Computed values

[r²SCAN+U] SnVO4 (Cmmm): bulk modulus = 234 GPa
[r²SCAN+rVV10] Nb2Cs3Cl9 (#194): bulk modulus = 17 GPa
[r2SCAN] ZnRhCa3 (#59): bulk modulus = 32 GPa
[r2SCAN] Li2ZnF4 (C2/m): bulk modulus = 67 GPa
[r2SCAN] NiU2Ge2 (#12): bulk modulus = 97 GPa
[SevenNet-0 (machine-learned potential)] Rb3CsTeSe (#24): bulk modulus = 12 GPa
[PET-OMat-S (machine-learned potential)] PbGa2ZnN4 (#25): bulk modulus = 132 GPa
[HSEsol] cubic BAs (F-43m): bulk modulus = 151 GPa; vs measured: bulk modulus = 142 GPa (cubic, single crystal)
[r2SCAN] ZnRh3 (#139): bulk modulus = 235 GPa
[r2SCAN] GaZr4Ge7 (#25): bulk modulus = 117 GPa
[r2SCAN] Mo2WV (#123): bulk modulus = 266 GPa
[r2SCAN] Ru2Zn3Sn2 (Pnma): bulk modulus = 131 GPa
[r2SCAN] Ni4ErB (#191): bulk modulus = 180 GPa
[PBEsol] Ba2AuSi (R3m): bulk modulus = 15 GPa
[r2SCAN] RhTmGe (#62): bulk modulus = 136 GPa
[r²SCAN+rVV10] Bi2Ca3Sb (#193): bulk modulus = 39 GPa
[r2SCAN] AlGa6Mg (#123): bulk modulus = 61 GPa
[r2SCAN] Li2MgSiTe2Se2 (Pc): bulk modulus = 31 GPa
[r²SCAN+U] Ni2O (#74): bulk modulus = 136 GPa
[r2SCAN] AuAl5S8 (F-43m): bulk modulus = 96 GPa
[r²SCAN+rVV10] SnAuLa3Se7 (#173): bulk modulus = 57 GPa
[r²SCAN+rVV10] Al2MgSe2S2 (#166): bulk modulus = 38 GPa
[r2SCAN] In2Hf4CP (#164): bulk modulus = 126 GPa
[r2SCAN] MgPdZn2 (Pmmn): bulk modulus = 101 GPa
[r²SCAN+rVV10] K2NaMoO3F3 (R3): bulk modulus = 53 GPa
[r2SCAN] MoBiO4 (#63): bulk modulus = 136 GPa
[r2SCAN] Ir2ZrBa3O9 (#194): bulk modulus = 153 GPa
[r2SCAN] GaFe5 (#12): bulk modulus = 163 GPa
[r2SCAN] MnMo3 (#223): bulk modulus = 224 GPa
[r2SCAN] Mg7H4P6O24 (#2): bulk modulus = 106 GPa
[r2SCAN] Ga2CoFe (#123): bulk modulus = 161 GPa
[r²SCAN+rVV10] C14H20N2O10 (#2): bulk modulus = 16 GPa